Calculated properties

compound, symmetry, theory, remark, net moment [μB per atom]
ScFeB2O6, R-3, GGA-PBEsol, not the ground state, 0.5
tetragonal Tl2PdF5, "P4/mmm, No. 123", r²SCAN, -, 0.0
YNiGaS4, P4122, r²SCAN+rVV10, -, 0.0
trigonal CsNaNpI6, "P-31c, No. 163", r²SCAN+U, -, 0.0
triclinic Rb2Ni(H2P2O7)2·2H2O, "P-1, No. 2", r²SCAN+U, -, 0.1
tetragonal ZrVSn, "I4/mmm, No. 139", r²SCAN, -, 0.0
monoclinic CsScBr4, "P21/c, No. 14", HSE, -, 0.0
rhombohedral ZnHfWO6, "R3, No. 146", r²SCANh, -, 0.0
monoclinic Tl3Y2PaS6, "C2/m, No. 12", r²SCAN+rVV10, -, 0.1
monoclinic FePtCl6, "C2/c, No. 15", r²SCAN+U+rVV10, -, 0.0
Fe4ZrO8, C2, r²SCAN, -, 0.0
tetragonal YPd5Au2, "I4/mmm, No. 139", r²SCAN, -, 0.0